Simulation summary

- ordered Hg0.5Zn0.5Se (No. 31): r2SCAN+rVV10 shifted to the HSE06 gap calculated onset above band gap 0.11 eV, onset of direct absorption at 10 per μm 2.30 eV, direct absorption at 589 nm 8.4 per μm, efficiency of an ideal solar cell 0.5 μm thick by direct absorption 26.4 %
- MgGa2Te4 (No. 82): r2SCAN+rVV10 shifted to the HSE06 gap calculated onset above band gap 0.28 eV, onset of direct absorption at 10 per μm 2.74 eV, direct absorption at 589 nm 0.00 per μm, efficiency of an ideal solar cell 0.5 μm thick by direct absorption 11.4 %
- RbTl2InBr4 (No. 10): r2SCAN+rVV10 shifted to the HSE06 gap calculated onset above band gap 0.07 eV, onset of direct absorption at 10 per μm 3.40 eV, direct absorption at 589 nm 0.00 per μm, efficiency of an ideal solar cell 0.5 μm thick by direct absorption 10.2 %
- Ba3Ti3O8 (P-1): r2SCAN+U shifted to the HSE06 gap calculated onset above band gap 0.52 eV, onset of direct absorption at 10 per μm 1.41 eV, direct absorption at 589 nm 17 per μm, efficiency of an ideal solar cell 0.5 μm thick by direct absorption 16.2 %
- Pd4Te3Br4 (P-1): r2SCAN+rVV10 shifted to the HSE06 gap calculated onset above band gap 0.20 eV, onset of direct absorption at 10 per μm 1.83 eV, direct absorption at 589 nm 21 per μm, efficiency of an ideal solar cell 0.5 μm thick by direct absorption 26.6 %
- BaSrMgAsP (No. 36): r2SCAN+rVV10 shifted to the HSE06 gap calculated onset above band gap 0.17 eV, onset of direct absorption at 10 per μm 2.47 eV, direct absorption at 589 nm 2.3 per μm, efficiency of an ideal solar cell 0.5 μm thick by direct absorption 20.0 %
- Na2NiMnO4 (P2/m): r2SCAN+U shifted to the HSE06 gap calculated onset above band gap 0.92 eV, onset of direct absorption at 10 per μm 3.46 eV, direct absorption at 589 nm 0.00 per μm, efficiency of an ideal solar cell 0.5 μm thick by direct absorption 5.0 %
- Ba7Nb(BO3)6 (R-3): r2SCAN shifted to the HSE06 gap calculated onset above band gap 2.25 eV, onset of direct absorption at 10 per μm 6.06 eV, direct absorption at 589 nm 0.00 per μm, efficiency of an ideal solar cell 0.5 μm thick by direct absorption 0.3 %
- Sr2AlVO5 (No. 46): r2SCAN+U shifted to the HSE06 gap calculated onset above band gap 0.24 eV, onset of direct absorption at 10 per μm 5.11 eV, direct absorption at 589 nm 0.00 per μm, efficiency of an ideal solar cell 0.5 μm thick by direct absorption 6.0 %
- Li4Np3S8 (No. 166): r2SCAN shifted to the HSE06 gap calculated onset above band gap 0.15 eV, onset of direct absorption at 10 per μm 3.08 eV, direct absorption at 589 nm 0.00 per μm, efficiency of an ideal solar cell 0.5 μm thick by direct absorption 11.4 %
- CsKMoF6 (No. 163): r2SCAN+U shifted to the HSE06 gap calculated onset above band gap 3.52 eV, onset of direct absorption at 10 per μm 5.88 eV, direct absorption at 589 nm 0.00 per μm, efficiency of an ideal solar cell 0.5 μm thick by direct absorption 0.3 %
- Tl2Nb6VCl18 (No. 148): r2SCAN+U shifted to the HSE06 gap calculated onset above band gap 0.08 eV, onset of direct absorption at 10 per μm 1.47 eV, direct absorption at 589 nm 2.0 per μm, efficiency of an ideal solar cell 0.5 μm thick by direct absorption 26.2 %
- Rb2CuCl5 (No. 107): r2SCAN+rVV10 shifted to the HSE06 gap calculated onset above band gap 0.22 eV, onset of direct absorption at 10 per μm 1.39 eV, direct absorption at 589 nm 32 per μm, efficiency of an ideal solar cell 0.5 μm thick by direct absorption 25.8 %
- Pm2GeI2 (No. 164): r2SCAN+rVV10 shifted to the HSE06 gap (remark: 4f levels left out) calculated onset above band gap 0.32 eV, onset of direct absorption at 10 per μm 0.76 eV, direct absorption at 589 nm 32 per μm, efficiency of an ideal solar cell 0.5 μm thick by direct absorption 8.5 %
- tungsten(IV) selenide (WSe2) (No. 187): r2SCAN+rVV10 shifted to the HSE06 gap calculated onset above band gap 0.36 eV, onset of direct absorption at 10 per μm 2.12 eV, direct absorption at 589 nm 9.3 per μm, efficiency of an ideal solar cell 0.5 μm thick by direct absorption 18.2 %
- RbK2OBr (No. 123): r2SCAN+rVV10 shifted to the HSE06 gap calculated onset above band gap 0.16 eV, onset of direct absorption at 10 per μm 5.26 eV, direct absorption at 589 nm 1.7 per μm, efficiency of an ideal solar cell 0.5 μm thick by direct absorption 20.2 %